First-principles data

PPtSr (space group No. 187); GGA-PBEsol; conventional cell volume: 64.49 Å³; number of atoms in the cell: 3
SrLaZn3In (space group P3m1); GGA-PBEsol; conventional cell volume: 147.9 Å³; number of atoms in the cell: 6; volume per atom: 24.65 Å³
AlBeO4Ti (space group No. 62); r²SCAN+U; conventional cell volume: 254.5 Å³; number of formula units Z: 4; volume per atom: 9.090 Å³
Cu4Pd4Pt3 (space group No. 12); r²SCAN; conventional cell volume (22 atoms): 306.7 Å³